DFT results

SevenNet-0 (machine-learned potential) gives HfAl2Ga6 in P6/mmm a mean atomic volume of 17.8 A^3/atom. r²SCAN predicts that La4SnCBi in Cmcm has a mean atomic volume of 31.8 A^3/atom. r²SCAN gives CoGe4Ni6Pd in P4mm (periodic 1/1 multilayer) a mean atomic volume of 12.4 A^3/atom. GGA-PBEsol gives Cd2Pb4SeTe5 in C2/m a mean atomic volume of 30.5 A^3/atom. r²SCAN gives ordered Hf0.5Zr0.5As in P-6m2 a mean atomic volume of 20.1 A^3/atom. r²SCAN predicts that C6Ge6Si3Sn in Pm has a mean atomic volume of 14.1 A^3/atom. GGA-PBEsol predicts that CrLi3O8 in I-42m has a mean atomic volume of 9.7 A^3/atom. r²SCAN gives Bi2GeS4 in I-4m2 a mean atomic volume of 24.6 A^3/atom.